| compound | symmetry | functional | result |
|---|---|---|---|
| Al5As4Sb | I-4m2 | r²SCAN+D3(BJ)-ATM | unit cell volume 476.9 Å³; number of atoms in the cell 20 |
| orthorhombic Ca₃Rh | Pnma | r²SCAN | unit cell volume (16 atoms) 473.0 Å³ |
| orthorhombic YCoGe₂ | Immm | r²SCAN | unit cell volume (Z = 8) 554.2 Å³; volume per atom 17.32 Å³ |
| tetragonal Pb₃ZrTi₂O₉ | P4mm | GGA-PBEsol | unit cell volume (Z = 1) 197.1 Å³; volume per atom 13.14 Å³ |
| SnV6O12 | P-1 | r²SCAN+U | unit cell volume 446.1 Å³; number of atoms in the cell 38 |
| triclinic Ca₂C₄N₄Se₃S | P1 | HSE | unit cell volume 267.5 Å³; number of atoms in the cell 14; volume per atom 19.10 Å³ |
| orthorhombic Sc₂Pt₂Ga | Immm | MACE-MPA-0 (machine-learned potential) | unit cell volume (Z = 2) 185.8 Å³; volume per atom 18.58 Å³ |
| Tm2In | P63/mmc | r²SCAN | unit cell volume (6 atoms) 160.0 Å³ |